| compound | symmetry | method | plasma frequency [eV] | rms Fermi velocity [×10⁵ m/s] | resistivity times mean free path [×10⁻¹⁶ Ω m²] | lowest plasma frequency [eV] | highest plasma frequency [eV] | resistivity times mean free path along best axis [×10⁻¹⁶ Ω m²] |
|---|---|---|---|---|---|---|---|---|
| Mo$_3$Nb$_2$Ti$_2$ | C2/m, no. 12 | r²SCAN | 4.69 | 3.80 | 9.64 | 4.22 | 5.15 | 8.38 |
| Pd5Cu6Zn | Immm | r²SCAN | 5.50 | 7.21 | 12.4 | 5.19 | 5.91 | 10.9 |
| Y3Mg2Pt3 | P63/mcm | r²SCAN | 2.76 | 3.02 | 22.6 | 2.48 | 2.89 | 21.5 |
| Ga$_2$Ca$_3$Sr$_2$ | C2/m, no. 12 | r²SCAN | 2.73 | 3.45 | 27.2 | 1.28 | 3.83 | 15.9 |
| Au$_6$BaGe$_2$ | P4/mmm, no. 123 | r²SCAN | 4.93 | 7.94 | 16.7 | 4.89 | 5.00 | 16.3 |
| Zn$_9$Pd$_2$La$_3$ | Immm, no. 71 | r²SCAN | 3.45 | 4.46 | 20.0 | 2.69 | 4.18 | 14.3 |
| Ca5Ge4 | C2/m | r²SCAN | 1.81 | 3.58 | 58.8 | 1.03 | 2.37 | 37.0 |
| VLaB$_4$ | P6/mmm, no. 191 | r²SCAN | 3.99 | 5.59 | 18.6 | 2.63 | 4.52 | 14.8 |
| Rh3PtSn2 | Pmc21 | r²SCAN | 2.77 | 2.89 | 21.1 | 2.41 | 3.30 | 15.5 |
| Bi$_4$GaBa$_4$ | P4$_2$/nmc, no. 137 | r2SCAN+rVV10 | 1.84 | 3.21 | 48.3 | 1.77 | 1.87 | 46.5 |
| BiLa$_6$Se$_5$ | C2/m, no. 12 | r2SCAN+rVV10 | 3.38 | 4.91 | 22.1 | 3.12 | 3.56 | 20.6 |
| CrGa$_2$Te$_4$ | P$\bar{3}$m1, no. 164 | r2SCAN+rVV10 | 2.06 | 3.65 | 45.6 | 1.86 | 2.15 | 41.5 |
| Au$_2$Pd$_2$Hf | C2/m, no. 12 | r²SCAN | 4.16 | 5.08 | 15.3 | 3.58 | 4.64 | 11.5 |
| Al$_3$Pt$_2$Ca$_2$ | C2/m, no. 12 | r²SCAN | 4.23 | 6.54 | 20.1 | 3.01 | 5.37 | 15.1 |
| In$_4$Ba | P$\bar{1}$, no. 2 | r²SCAN | 3.47 | 6.84 | 30.1 | 2.54 | 4.10 | 22.9 |
| MnW$_4$Ta$_5$ | P4/mmm, no. 123 | r²SCAN | 6.56 | 7.09 | 8.97 | 5.42 | 7.06 | 7.68 |